DFT results

- Sc₆Ge₂BiTe₃ (space group C2/m): DFT-r2SCAN volume-normalised absorption cross-section of a small spherical particle in water over 400–700 nm 14 μm²/μm³, volume-normalised absorption cross-section of a small spherical particle in water over 700–1350 nm 4.0 μm²/μm³
- Ag₂Al (space group Cm): DFT-r2SCAN PDOS(EF) of silver 4d orbitals per eV per atom of Ag 0.047, PDOS(EF) of aluminum 3p orbitals per eV per atom of Al 0.32
- LiThRh₂ (space group P4/mmm), spin-orbit: if heavy: Ziman's formula (on r2SCAN's electron-phonon coupling, with PBEsol's spin-orbit correction) r2SCAN phonon-limited temperature coefficient of resistivity α at room temperature with any correction for spin-orbit coupling 0.349 % per K
- BaRuZnH₆ (space group P312): r2SCAN shifted to the HSE06 gap refractive index in the long-wavelength limit 2.22, ε∞ 4.94, n at 589 nm 2.36, static electronic birefringence 0.078, Δn at 589 nm 0.114, direct absorption onset at α = 1 μm⁻¹ 2.55 eV
- BaBi₂O₄ (space group C2/m): r2SCAN+rVV10 (remark: without LO-TO splitting) top zone-centre optical mode 662 cm^-1
- Ag2ZnSiTe4 (space group I-4): r2SCAN and r2SCAN+rVV10 (remark: signs depend on the cell's orientation) r41^ion -0.34 pm/V, r63^ion -0.10 pm/V, r51^ion 0.25 pm/V, r13^ion -0.14 pm/V
- NbInSn (space group Cmcm): DFT-PBEsol density of states within about 0.2 eV of the Fermi energy 0.385 states/eV per atom
- HgSc2HfS6 (space group Imma): DFT-r2SCAN shear modulus 26 GPa, Young modulus 67 GPa
- TlCoF4 (space group C2/c): DFT-HSE06 largest sphere-integrated Co moment magnitude 3.15 μB, largest sphere-integrated F moment magnitude 0.15 μB
- alpha-ThSi2-type LaSi₂: DFT-r2SCAN ε2^inter(3 eV) 15, ε2^inter(5 eV) 7.9
- orthorhombic ZnGeN₂ (space group Pna2₁), tin at the germanium position (SnGe), 1 out of 8: DFT-r2SCAN energy of substitution 1.3 eV
- Zr2MnRu5B2 (space group P4/mbm): DFT-r2SCAN size of the Mn NMR quadrupolar coupling CQ 2.94 MHz, highest nuclear quadrupole resonance frequency of manganese 0.882 MHz, main component Vzz of the EFG tensor at B 0.13 ×10²¹ V/m², B-site field-gradient asymmetry parameter 0.19, size of the B NMR quadrupolar coupling CQ 0.123 MHz, highest nuclear quadrupole resonance frequency of boron 0.062 MHz